Computed values

formula	space group	functional	remark	result
CoRu2Pd3	R32, no. 155	DFT-HSE06	doubtful	cell volume V (hexagonal axes, Z = 3) 261.0 Å³
platinum tetrafluoride	P212121, no. 19	DFT-r2SCAN	-	volume of the conventional unit cell 250.2 Å³; number of formula units Z 4
C14H14O4	P-1, no. 2	r2SCAN+rVV10	-	volume of the conventional unit cell (Z = 2) 549.8 Å³
ScSbSeTe2	R3m, no. 160	r2SCAN+D3(BJ)	-	unit-cell volume (hexagonal axes) 867.2 Å³; number of formula units Z 6
MgMnHfO4	P4122, no. 91	r2SCAN+U	-	unit-cell volume (28 atoms) 339.4 Å³; volume per atom 12.12 Å³
Y2PtTe2	P-3m1, no. 164	r2SCAN+rVV10	-	unit cell volume 157.4 Å³; number of formula units Z 1
Cd2BiBr	P3m1, no. 156	DFT-PBEsol	-	cell volume V 140.4 Å³; number of formula units Z 1
Na2NiVO4	Imma, no. 74	PBE+U	-	unit-cell volume 339.5 Å³; number of atoms in the cell 32
CsS3I	R3m, no. 160	DFT-PBEsol	doubtful	cell volume V (hexagonal axes) 545.4 Å³; number of formula units Z 3
In2SnTe	I-42d	r2SCAN+rVV10	-	unit cell volume (Z = 4) 575.8 Å³
In4CN3	Pm-3m, no. 221	DFT-PBEsol	-	volume of the conventional unit cell 102.4 Å³; number of atoms in the cell 8
rocksalt strontium sulfide	-	rSCAN	-	unit cell volume 219.9 Å³; number of atoms in the cell 8
YAgTe2	P212121, no. 19	MACE-MPA-0+D3(BJ) (machine-learned potential)	-	cell volume V 454.8 Å³; number of atoms in the cell 16
MgCd2BiClI2	Pm, no. 6	AM05	-	cell volume 276.9 Å³; number of formula units Z 1
CsAgPo	P4/nmm, no. 129	DFT-PBEsol	-	conventional cell volume (6 atoms) 218.4 Å³; volume per atom 36.40 Å³
In5N2P2Sb	I-4m2, no. 119	DFT-r2SCAN	-	unit cell volume 455.6 Å³; number of atoms in the cell 20
Sc2(HPO3)3	Pnma, no. 62	DFT-r2SCAN	-	unit cell volume 798.3 Å³; number of atoms in the cell 68; volume per atom 11.74 Å³
CaGe4O9	C2, no. 5	DFT-r2SCAN	-	volume of the conventional unit cell 340.7 Å³; number of formula units Z 2
Ti5Mo4Al	P4/mmm, no. 123	HSE12	-	unit cell volume (Z = 1) 157.6 Å³; volume per atom 15.76 Å³
calcium pyrotantalate	C2/m, no. 12	PET-OMAD-S (machine-learned potential)	-	conventional cell volume (22 atoms) 350.1 Å³
FeZn5Te6	P3m1, no. 156	DFT-PBE	-	volume of the unit cell 351.9 Å³; number of atoms in the cell 12
VRh4Zn2In	P4/mmm	DFT-r2SCAN	-	volume of the conventional unit cell 113.0 Å³; number of formula units Z 1; volume per atom 14.12 Å³
K3TbCl6	R3	DFT-r2SCAN	-	unit-cell volume (hexagonal axes) 985.5 Å³; number of formula units Z 3; volume per atom 32.85 Å³
LiAgTaNbO6	R3, no. 146	DFT-PBEsol	-	conventional cell volume (hexagonal axes, Z = 3) 342.0 Å³; volume per atom 11.40 Å³
hafnium(IV) nitride	Imma, no. 74	DFT-r2SCAN	-	unit cell volume 740.9 Å³; number of formula units Z 8
MgPt4Ni3Pd	Fmm2, no. 42	DFT-HSE06	doubtful	unit-cell volume (36 atoms) 510.9 Å³; volume per atom 14.19 Å³
Cd2HgSeS2	Imm2, no. 44	PBEsol+D3(BJ)	-	unit cell volume 306.7 Å³; number of atoms in the cell 12; volume per atom 25.56 Å³
Ti3Fe3N	Fd-3m, no. 227	DFT-r2SCAN	-	unit cell volume (Z = 16) 1380 Å³
BaSc2TiO6	R32, no. 155	rigid-ion Morse (force field)	-	unit cell volume (hexagonal axes) 397.1 Å³; number of formula units Z 3
LaScSe2	P4/mmm, no. 123	DFT-HSE06	-	volume of the conventional unit cell (Z = 1) 99.02 Å³
BaPbNCl	Pmm2, no. 25	vdW-DF3-opt1	-	volume of the conventional unit cell (4 atoms) 106.1 Å³; volume per atom 26.52 Å³
RePt3	I4/mmm	DFT-r2SCAN	-	unit cell volume 119.5 Å³; number of atoms in the cell 8